La5Si2Te in I4/mcm, no. 140 / DFT (r2SCAN) / lanthanum 5d occupation number per atom: 2.3 / lanthanum 5d band centre (filled states only, Fermi level at zero): -1.62 eV / lanthanum 4f occupation number per atom: 0.1 / lanthanum 4f band centre (filled states only, Fermi level at zero): -1.39 eV / silicon 3p occupation number per atom: 2.8 / silicon 3p band centre (filled states only, Fermi level at zero): -2.05 eV
RuMn2CoN4 in P1, no. 1 / DFT (r2SCAN) / cobalt 3d occupation number per atom: 7.4 / cobalt 3d band centre (filled states only, Fermi level at zero): -2.78 eV / manganese 3d occupation number per atom: 5.3 / manganese 3d band centre (filled states only, Fermi level at zero): -3.48 eV / ruthenium 4d occupation number per atom: 6.5 / ruthenium 4d band centre (filled states only, Fermi level at zero): -3.70 eV
Cr2UO6 in P-31m / r²SCAN+U / oxygen 2p occupation number per atom: 4.7 / O 2p-band center vs. VBM (occupied states): -3.22 eV
Bi2Rh2VY in Pmn21, no. 31 / DFT (r2SCAN) / yttrium 4d occupation number per atom: 2.1 / Y 4d-band center vs. VBM (occupied states): -2.22 eV / vanadium 3d occupation number per atom: 3.8 / V 3d-band center vs. VBM (occupied states): -1.69 eV / rhodium 4d occupation number per atom: 8.4 / Rh 4d-band center vs. VBM (occupied states): -2.66 eV